Simulation summary

non-crystalline Ge17Sb39Te44
functional: r²SCAN+rVV10
remark: a learned potential made the glass
mass per unit volume: 5.840 g/cm3
modulus of elasticity: 25.051 GPa
mean coordination number: 2.870
average bond length d_avg: 2.829 Å
energy of formation from the elements: 0.054 eV/atom

Cu5Pt4Ni2 (P2/m)
functional: r²SCAN
density of states at the Fermi level with spin-orbit coupling: 0.68 per eV per atom
cohesive energy including spin-orbit coupling: 4.53 eV/atom

BaSiO3 (P2_12_12_1), point defect Va_{O}, site 4a at 0.24 0.08 0.9
functional: r²SCAN with HSE06 band edges
remark: further charges may be stable
unpaired-spin count for q = +2: 0.00
unpaired-spin count for q = 0: 0.00
unpaired-spin count for q = -1: 1

Heusler ScPd2In (Fm-3m), on the lattice of TiPd2In
functional: GGA-PBEsol
lowest optical phonon frequency at Γ (imaginary shown as negative): 117.9 cm^-1

WTaKO6 (Ima2)
functional: r²SCAN
avg. Bader charge (K): 0.91 e
avg. Bader charge (Ta): 3.07 e
avg. Bader charge (W): 3.15 e
avg. Bader charge (O): -1.19 e

Sn2ReTiS8 (C2/m), on the lattice of ZrReSn2S8
functional: GGA-PBEsol
lowest optical phonon frequency at Γ (imaginary shown as negative): -60.71 cm^-1

Pt4S5Te3 (P3m1)
functional: rVV10
lowest optical phonon frequency at Γ (imaginary shown as negative): 15.68 cm^-1

Au (111) in contact with Mo-terminated Mo3Si (001)
functional: r²SCAN+rVV10
work of separation W_sep: 2.70 J/m²
work of adhesion (lesser of the work of separation and twice the metal surface energy): 2.45 J/m²
contact angle: 0 degrees
equilibrium interface separation deq: 1.90 Å

Tm3HoRb4Se8 (R-3m)
functional: r²SCAN+rVV10
energy separation between the two highest valence bands: 0.00 eV

Ba3Al2Bi4 (C2/c)
functional: r²SCAN+rVV10
theoretical Eg^dir (with SOC): 0.30 eV

Pd2AgAu5 (Pbam)
functional: r²SCAN
atomic volume: 16.8 Å³/atom

Sc2NiAl4Si2 (I4/mmm)
functional: r²SCAN
absorption cross section per particle volume (C_abs/V) for a small sphere immersed in water, 400 to 700 nm: 11 μm²/μm³
absorption cross section per particle volume (C_abs/V) for a small sphere immersed in water, 700 to 1350 nm: 5.3 μm²/μm³

NaOH (Pbcm)
functional: r²SCAN
B/G: 1.65
longitudinal wave speed cL: 5.82 km/s
vt: 3.37 km/s
average acoustic velocity: 3.74 km/s
Debye temperature TD: 526 K
minimum lattice thermal conductivity: 1.6 W/(m·K)

Fe2NiSiO6 (P2_1/c)
functional: HSE
remark: the magnetic order is undecided
maximum local moment m_max: 3.86 μ_B
magnetization: 0.21 T
lowest energy among non-FM spin configurations, referenced to FM: -168 meV per magnetic atom

cubic perovskite CaRbF3
functional: r²SCAN shifted to the HSE06 gap
long-wavelength refractive index: 1.44
optical dielectric constant: 2.06
RI at 589 nm: 1.44
Abbe number: 100
direct optical absorption onset E_onset at 1 μm⁻¹: 8.83 eV
theoretical E_onset − Eg: 0.15 eV

CoRuAsO6 (P-31c)
functional: r²SCAN+U
electron occupation of the 3d subshell per cobalt atom: 7.1
occupied Co 3d band centre relative to the VBM: -2.81 eV
electron occupation of the 4d subshell per ruthenium atom: 5.6
occupied Ru 4d band centre relative to the VBM: -4.14 eV
electron occupation of the 4s subshell per arsenic atom: 0.7
occupied As 4s band centre relative to the VBM: -9.84 eV

RhFe2Mn (I4/mmm)
functional: optPBE-vdW
remark: doubtful
formation enthalpy: 0.09 eV/atom

non-crystalline Ge22Te55Se23
functional: r²SCAN with HSE06's shift
remark: a learned potential made the glass
refractive index at a wavelength of 1550 nm: 3.642

NbTi3C2N2 (Pmm2)
functional: GGA-PBEsol
atomic volume: 10.3 Å³/atom

Ir3RhY2Ge4 (P-4m2)
functional: r²SCAN
bare intraband plasma frequency ħω_p: 3.92 eV
lowest of the three principal unscreened plasma energies: 2.25 eV
lowest plasmon frequency: 18.86 eV
−ε′/ε″ (633 nm): 0.14
percentage of solar radiation absorbed by an opaque slab: 43 %
visible transmittance T_vis at a film thickness of 10 nm: 29 %

SnSr2 (Fm-3m)
functional: r²SCAN
theoretical Eg^dir (with SOC): 0.65 eV

Hf6RuTeSe (P-6)
functional: revTPSS
remark: doubtful: it includes the strain energy of another functional's geometry
formation enthalpy: -0.59 eV/atom

ZrIn2Cl6 (C2/m), (001) slab, 11.5 Å film
functional: r²SCAN
surface ionization potential (IP): 6.87 eV

Mn2FeMoO6 (R3)
functional: r²SCAN
remark: doubtful
lowest optical phonon frequency at Γ (imaginary shown as negative): 149.6 cm^-1

ZrPbO3 (P2_1/c)
functional: r²SCAN
convex hull distance ΔE_hull: 60 meV atom⁻¹
cohesion energy: 6.09 eV/atom
crystal density: 7.66 g/cm3
formation enthalpy with spin-orbit coupling: -2.629 eV/atom
experiment: ZrPbO3 (Pbam): density = 8.3 g/cm³

W2P3O12 (R-3)
functional: HSE
theoretical band gap: 1.39 eV

PtRhNb (Cmcm)
functional: r²SCAN
mean Bader basin volume V_Bader of Nb: 12.4 Å3
mean Bader basin volume V_Bader of Rh: 15.4 Å3
mean Bader basin volume V_Bader of Pt: 18.7 Å3

Al2Co3Ti (P4/mmm)
functional: r²SCAN
DOS within ~0.4 eV of EF: 0.401 states/eV per atom
electron spin polarization in an energy window around EF: 57.38 %
largest local magnetic moment (spin contribution): 0.781 μ_B

SrGeTeO6 (P312), point defect Cr_{Te}, in the growth that favours it most
functional: r²SCAN with HSE06 band edges
remark: further charges may be stable
energy of formation for net charge 0 with the electron chemical potential at the VBM: 2.45 eV
energy of formation for net charge -1 with the electron chemical potential at the VBM: 5.04 eV
energy of formation for net charge -2 with the electron chemical potential at the VBM: 9.03 eV
energy of formation for net charge -3 with the electron chemical potential at the VBM: 14.46 eV

TaZnO3 (P-1), holes in the valence band
functional: HSE06 with spin–orbit coupling
highest power factor normalised by the relaxation time at 300 K: 13 ×10¹⁰ W/(m K² s)
highest power factor normalised by the relaxation time at 600 K: 33 ×10¹⁰ W/(m K² s)
highest power factor normalised by the relaxation time at 900 K: 49 ×10¹⁰ W/(m K² s)

ZnSe (R3m), +2% biaxial strain in the (0001) plane
functional: Stillinger-Weber (force field)
strain energy: 6.606 meV atom⁻¹
mean in-plane stress σ∥ (positive = tensile): 2.385 GPa

In5Zn2Mg12 (C2/m)
functional: r²SCAN
Zn 3d PDOS at EF (states/eV/Zn atom): 0.007
In 5s PDOS at EF (states/eV/In atom): 0.11
In 5p PDOS at EF (states/eV/In atom): 0.49